compound & theory & remark & result \\
\hline
Al0.375Ga0.625Sb/InAs on InAs(001) & HSE06 + SOC & - & conduction band offset ΔE$_{c}$ (positive if lower in the first layer) -1.224 eV; valence band offset ΔE$_{v}$ (positive if lower in the second layer) 0.459 eV; theoretical energy gap of the first layer 1.064 eV; theoretical energy gap of the second layer 0.300 eV \\
Si0.25Ge0.75/Si0.78125Ge0.125Sn0.09375 on Ge(001) & HSE06 + SOC & - & conduction band offset ΔE$_{c}$ (positive if lower in the first layer) -0.378 eV; valence band offset ΔE$_{v}$ (positive if lower in the second layer) 0.213 eV; theoretical energy gap of the first layer 0.788 eV; theoretical energy gap of the second layer 0.623 eV \\
GaAsP (81.25% P)–InAlP (6.25% In) heterointerface, (001) orientation, at the in-plane lattice constant of GaAs$_{0.1875}$P$_{0.8125}$ & HSE06 + SOC & - & conduction band offset ΔE$_{c}$ (positive if lower in the first layer) -0.551 eV; valence band offset ΔE$_{v}$ (positive if lower in the second layer) 0.650 eV; theoretical energy gap of the first layer 2.120 eV; theoretical energy gap of the second layer 2.219 eV \\
Hg$_{0.0625}$Zn$_{0.9375}$Se$_{0.75}$Te$_{0.25}$–HgMgS (6.25% Hg) heterointerface, (001) orientation, at the in-plane lattice constant of GaAs & HSE06 + SOC & - & conduction band offset ΔE$_{c}$ (positive if lower in the first layer) 0.233 eV; valence band offset ΔE$_{v}$ (positive if lower in the second layer) 1.838 eV; theoretical energy gap of the first layer 1.737 eV; theoretical energy gap of the second layer 3.809 eV \\
InAs/Al0.625Ga0.375As0.4375Sb0.5625 on InP(001) & HSE06 + SOC & - & conduction band offset ΔE$_{c}$ (positive if lower in the first layer) 1.25 eV; valence band offset ΔE$_{v}$ (positive if lower in the second layer) -0.0768 eV; theoretical energy gap of the first layer 0.319 eV; theoretical energy gap of the second layer 1.49 eV \\
GaAsP (6.25% P)–InAlP (25% In) heterointerface, (001) orientation, at the in-plane lattice constant of GaAs & HSE06 + SOC & - & conduction band offset ΔE$_{c}$ (positive if lower in the first layer) -0.109 eV; valence band offset ΔE$_{v}$ (positive if lower in the second layer) 0.804 eV; theoretical energy gap of the first layer 1.354 eV; theoretical energy gap of the second layer 2.049 eV \\
AlAsSb (81.25% Sb)–In$_{0.6875}$Ga$_{0.3125}$As$_{0.375}$Sb$_{0.625}$ heterointerface, (001) orientation, at the in-plane lattice constant of GaSb & HSE06 + SOC & - & conduction band offset ΔE$_{c}$ (positive if lower in the first layer) -0.859 eV; valence band offset ΔE$_{v}$ (positive if lower in the second layer) -0.429 eV; theoretical energy gap of the first layer 1.441 eV; theoretical energy gap of the second layer 0.153 eV \\
SrTiO$_{3}$–CaHf$_{0.75}$Ti$_{0.25}$O$_{3}$ heterointerface, (001) orientation, at the in-plane lattice constant of SrTiO$_{3}$ & a dielectric-dependent hybrid + SOC & this method failed a lab check: barrier for electrons & conduction band offset ΔE$_{c}$ (positive if lower in the first layer) 1.101 eV \\
In$_{0.375}$Al$_{0.125}$Ga$_{0.5}$As$_{0.8125}$P$_{0.1875}$–InP heterointerface, (001) orientation, at the in-plane lattice constant of InP & HSE06 + SOC & - & conduction band offset ΔE$_{c}$ (positive if lower in the first layer) 0.017 eV; valence band offset ΔE$_{v}$ (positive if lower in the second layer) 0.397 eV; theoretical energy gap of the first layer 0.970 eV; theoretical energy gap of the second layer 1.384 eV \\
In$_{0.3125}$Ga$_{0.6875}$As$_{0.4375}$Sb$_{0.5625}$–GaAsSb (81.25% Sb) heterointerface, (001) orientation, at the in-plane lattice constant of InAs & HSE06 + SOC & - & conduction band offset ΔE$_{c}$ (positive if lower in the first layer) 0.223 eV; valence band offset ΔE$_{v}$ (positive if lower in the second layer) -0.103 eV; theoretical energy gap of the first layer 0.302 eV; theoretical energy gap of the second layer 0.422 eV \\
InAsP (68.75% P)–InGaAs (37.5% In) heterointerface, (001) orientation, at the in-plane lattice constant of InAs$_{0.3125}$P$_{0.6875}$ & HSE06 + SOC & - & conduction band offset ΔE$_{c}$ (positive if lower in the first layer) -0.184 eV; valence band offset ΔE$_{v}$ (positive if lower in the second layer) -0.359 eV; theoretical energy gap of the first layer 1.007 eV; theoretical energy gap of the second layer 0.464 eV \\
InAlSb (43.75% In)–InAsSb (50% Sb) heterointerface, (001) orientation, at the in-plane lattice constant of In$_{0.625}$Ga$_{0.375}$Sb & HSE06 + SOC & a layer has next to no gap & conduction band offset ΔE$_{c}$ (positive if lower in the first layer) -1.029 eV; valence band offset ΔE$_{v}$ (positive if lower in the second layer) -0.021 eV; theoretical energy gap of the first layer 1.043 eV; theoretical energy gap of the second layer -0.008 eV \\
CdMgS (87.5% Cd)–CdMgS (25% Cd) heterointerface, (001) orientation, at the in-plane lattice constant of ZnSe & HSE06 + SOC & - & conduction band offset ΔE$_{c}$ (positive if lower in the first layer) 0.868 eV; valence band offset ΔE$_{v}$ (positive if lower in the second layer) 0.533 eV; theoretical energy gap of the first layer 2.303 eV; theoretical energy gap of the second layer 3.704 eV \\
HgCdTe (68.75% Hg)–Cd$_{0.875}$Mg$_{0.125}$Se$_{0.375}$Te$_{0.625}$ heterointerface, (001) orientation, at the in-plane lattice constant of CdTe & HSE06 + SOC & - & conduction band offset ΔE$_{c}$ (positive if lower in the first layer) 0.656 eV; valence band offset ΔE$_{v}$ (positive if lower in the second layer) 0.473 eV; theoretical energy gap of the first layer 0.105 eV; theoretical energy gap of the second layer 1.23 eV \\
In0.1875Ga0.8125As/In0.4375Al0.5625As0.4375P0.5625 on GaAs(001) & HSE06 + SOC & - & conduction band offset ΔE$_{c}$ (positive if lower in the first layer) 0.375 eV; valence band offset ΔE$_{v}$ (positive if lower in the second layer) 0.594 eV; theoretical energy gap of the first layer 1.035 eV; theoretical energy gap of the second layer 2.004 eV \\
SiGe (90.625% Ge)–SiGe (96.875% Ge) heterointerface, (001) orientation, at the in-plane lattice constant of Si & HSE06 + SOC & - & conduction band offset ΔE$_{c}$ (positive if lower in the first layer) 0.0343 eV; valence band offset ΔE$_{v}$ (positive if lower in the second layer) -0.0646 eV; theoretical energy gap of the first layer 0.513 eV; theoretical energy gap of the second layer 0.483 eV \\